Calculated properties

We ran r2SCAN+rVV10 on PaOI3 (Cmcm) and found that its bulk modulus is 30 GPa.
We ran r2SCAN+rVV10 on PdI2Br (Pmmn) and found that its electrons per atom (filled shells, Pd 4d) is 8.9, its band centre from the Fermi level (filled shells, Pd 4d) is -3.46 eV, its electrons per atom (filled shells, I 5p) is 5.1, its band centre from the Fermi level (filled shells, I 5p) is -2.65 eV, its electrons per atom (filled shells, Br 4p) is 5.2 and its band centre from the Fermi level (filled shells, Br 4p) is -3.22 eV.
We ran r2SCAN with HSE06 band edges on an aluminum atom occupying a hafnium lattice site in Sr3CaHf4O12 (Pm) (2c position, (x, y, z) = (0.99, 0.25, 0.47)) and found that its unpaired electrons (charge +2) is 1, its unpaired electrons (charge +1) is 0.00, its unpaired electrons (charge 0) is 1 and its unpaired electrons (charge -1) is 0.00.
We ran r2SCAN meta-GGA on Cr2GaC (chromium gallium carbide) (P63/mmc) and found that its elastic constant (C11) is 262 GPa, its elastic constant (C12) is 92.0 GPa, its elastic constant (C13) is 73.6 GPa, its elastic constant (C33) is 283 GPa and its elastic constant (C44) is 100 GPa.